Computed values

We ran r²SCAN on hexagonal HfTiAsP (P6$_{3}$mc, #186) and found that its unit cell volume is 140.0 Å³ and its number of formula units Z is 2. We ran r²SCAN on La3Co4Si3BI (Imm2) and found that its unit-cell volume (Z = 2) is 468.7 Å³. We ran r²SCAN+D4 on monoclinic Bi$_{3}$Ga$_{2}$Te$_{3}$Br$_{9}$ (Cm, #8) and found that its unit cell volume is 1230 Å³ and its number of atoms in the cell is 34. When cubic Co$_{2}$FeSi (Fm$\bar{3}$m, #225) is calculated with r²SCAN, the volume of the conventional unit cell is 175.7 Å³ and the number of atoms in the cell is 16. We ran MACE-MPA-0 (machine-learned potential) on Hf3TiO8 (Amm2) and found that its volume of the conventional unit cell is 264.5 Å³, its number of formula units Z is 2 and its volume per atom is 11.02 Å³. We ran r²SCAN on SmMn6Sn6 (P6/mmm) and found that its conventional cell volume is 259.3 Å³ and its number of formula units Z is 1. When hexagonal NiNbP$_{2}$ (P6$_{3}$/mmc, #194) is calculated with vdW-DF2, the volume of the unit cell is 123.5 Å³ and the number of atoms in the cell is 8. When orthorhombic CoPt$_{2}$Ni (Pmmm, #47) is calculated with PET-OMat-S (machine-learned potential), the cell volume is 53.50 Å³ and the number of formula units Z is 1.